Calculated properties

Task: estimate the r²SCAN result for TaFe5Pt6 in Cmmm.
Answer: E_f -0.4 eV atom⁻¹

Task: estimate the r²SCAN+rVV10 result for LiYbBi in Pnma, orthorhombic.
Answer: E_f -0.9 eV atom⁻¹

Q: What does r²SCAN give for NbVO5 in P4/nmm?
A: The E_f is -2.7 eV atom⁻¹.

Q: What does HSE06 give for Nb3Ti2Mo4 in P-3m1, trigonal (remark: doubtful: it includes the strain energy of another functional's geometry)?
A: The E_f is -0.1 eV atom⁻¹.

Q: What does r²SCAN give for TiTaMo2 in Fm-3m, cubic?
A: The E_f is -0.1 eV atom⁻¹.

Task: estimate the r²SCAN result for Ru3Ag2Co7 in P3m1, trigonal (remark: doubtful: it includes the strain energy of another functional's geometry).
Answer: E_f 0.2 eV atom⁻¹

Task: estimate the r²SCAN result for Ba2ScTcO6 in C2/m, monoclinic.
Answer: E_f -2.9 eV atom⁻¹

Task: estimate the r²SCAN result for CdTaO3F in P2_1/m, monoclinic.
Answer: E_f -2.7 eV atom⁻¹

Task: estimate the r²SCAN+rVV10 result for SrLa3Te4 in R-3m.
Answer: E_f -1.9 eV atom⁻¹

Q: What does PET-OMat-S (machine-learned potential) give for Ti5Mo in P4/mmm, tetragonal?
A: The E_f is 0.0 eV atom⁻¹.

Q: What does PET-OMat-S (machine-learned potential) give for Ru4Zr3Ge in Im-3m, cubic?
A: The E_f is -0.6 eV atom⁻¹.

Task: estimate the r²SCAN result for NaCd2InO4 in I-42m, tetragonal.
Answer: E_f -1.4 eV atom⁻¹